tetragonal GeMo$_{2}$Si$_{7}$W$_{2}$ [I4mm, No. 107] | r2SCAN meta-GGA (remark: without LO-TO splitting) | ω$_{max}$(Γ): 438 1/cm
C15b HfNi$_{5}$ | r2SCAN meta-GGA | mean phonon frequency ⟨ω⟩ for Hf atoms: 116 1/cm | mean phonon frequency ⟨ω⟩ for Ni atoms: 202 1/cm
pyrochlore O$_{7}$Sn$_{2}$Tm$_{2}$ | r2SCAN meta-GGA | number of electrons in occupied 2p states per O atom: 5.0 | DOS-weighted average of E − E$_{VBM}$ over occupied O 2p states: -2.20 eV
tetragonal N$_{4}$Ta$_{2}$VZr [P4mm, No. 99] | DFT (PBEsol) (remark: not the ground state; doubtful) | ΔH$_{f}$: -1.3 eV/atom
double perovskite CoNbO$_{6}$Sr$_{2}$ [Fm$\bar{3}$m, No. 225], hole-type charge carriers | r²SCAN+U with spin–orbit coupling | (S²σ/τ)_max at T = 300 K: 33 ×10¹⁰ W/(m K² s) | (S²σ/τ)_max at T = 600 K: 62 ×10¹⁰ W/(m K² s) | (S²σ/τ)_max at T = 900 K: 73 ×10¹⁰ W/(m K² s)
Zr6SeS3 [Amm2] | r²SCAN+rVV10 | mixing energy relative to Zr$_{3}$Se$_{2}$ and Zr$_{3}$S$_{2}$ in the I4/mmm structure: 12.37 meV/atom
melt-quenched amorphous Si$_{0.62}$Ca$_{0.38}$O$_{1.14}$N$_{0.32}$ | r²SCAN+rVV10 (remark: a learned potential made the glass; this method failed its lab check; its conductivities tend to be low) | Allen-Feldman thermal conductivity at 600 K: 1.02 W m-1 K-1
orthorhombic CoO$_{8}$Sr$_{4}$Ta [Cmmm, No. 65], at 300 K | r²SCAN+U | frequency ω at which the normalized cumulative κ$_{L}$ reaches 50%: 66 1/cm | frequency ω at which the normalized cumulative κ$_{L}$ reaches 90%: 261 1/cm
Sc2TeS2 [Immm], Mg on Sc's site, in the growth that favours it most | r²SCAN+rVV10 with HSE06 band edges (remark: further charges may be stable) | defect formation energy at mid-gap: 0.55 eV
BaGe3S4 [Cmmm] | PET-OMat-S (machine-learned potential) (remark: without LO-TO splitting) | ω$_{max}$(Γ): 261 1/cm
BiInSn2Te4 [I-4m2] | r²SCAN+rVV10 | second-order elastic constant C$_{11}$: 121 GPa | second-order elastic constant C$_{12}$: 7.9 GPa | second-order elastic constant C$_{13}$: 6.1 GPa | second-order elastic constant C$_{33}$: 129 GPa | second-order elastic constant C$_{44}$: 12.5 GPa | second-order elastic constant C$_{66}$: 10.6 GPa
cubic CaCu$_{3}$O$_{4}$ [Pm$\bar{3}$n, No. 223] | r2SCAN meta-GGA | total magnetic moment per atom: 0.0 μ_B/atom